Simulation summary

Within r²SCAN, Sc3MgN (No. 221) is found to have a unit-cell volume (Z = 1) of 92.30 Å³ and a volume per atom of 18.46 Å³.
Within r²SCAN, Ga3VO7 (R3m) is found to have a unit-cell volume (hexagonal axes) of 391.7 Å³, a number of atoms in the cell of 33 and a volume per atom of 11.87 Å³.
Mn5S2Te3 (No. 160) was studied in PET-OMat-S (machine-learned potential) (remark: not the ground state), where its unit cell volume (hexagonal axes) equals 822.5 Å³ and its number of formula units Z equals 3.
Within r²SCAN, BiAlO2S (No. 99) is found to have a unit-cell volume of 76.64 Å³ and a number of formula units Z of 1.
Within r2SCAN+rVV10, alpha-Al2O3 (R-3c) is found to have a cell volume (hexagonal axes) of 253.8 Å³ and a number of atoms in the cell of 30.
PdAl2 (No. 139) was studied in r²SCAN, where its unit cell volume equals 89.46 Å³ and its number of atoms in the cell equals 6.
Within SevenNet-0 (machine-learned potential), CaMgO2 (No. 152) is found to have a unit cell volume (12 atoms) of 171.7 Å³.
Within MACE-MPA-0 (machine-learned potential), BiSbTe3 (No. 71) (remark: doubtful: it relaxed to a cell whose proportions differ from the given one's by over 8%) is found to have a volume of the conventional unit cell of 670.1 Å³ and a number of atoms in the cell of 20.
Sr2FeTl2O6 (No. 139) was studied in PBE+U, where its volume of the unit cell equals 332.9 Å³ and its number of atoms in the cell equals 22.
Rb2CaPbBi2 (No. 72) was studied in r2SCAN+rVV10, where its unit-cell volume (24 atoms) equals 1002 Å³.
Y2ScInN4 (Pmmm) was studied in vdW-DF3-opt2, where its unit cell volume equals 107.0 Å³ and its number of formula units Z equals 1.
BaAcFeO4 (No. 107) was studied in r2SCAN+U, where its volume of the conventional unit cell (Z = 2) equals 209.4 Å³ and its volume per atom equals 14.96 Å³.
Within EAM (force field), Ti3Ni13 (No. 187) is found to have a conventional cell volume (16 atoms) of 190.4 Å³ and a volume per atom of 11.90 Å³.
TlSc2InS4 (No. 166) was studied in r2SCAN+rVV10, where its conventional cell volume (hexagonal axes, Z = 3) equals 546.2 Å³.
Within PBEsol, TiTaGe (No. 129) is found to have a unit-cell volume (Z = 2) of 100.5 Å³.
Fe5WSi4 (No. 123) was studied in r2SCAN+rVV10, where its volume of the conventional unit cell (Z = 1) equals 106.0 Å³.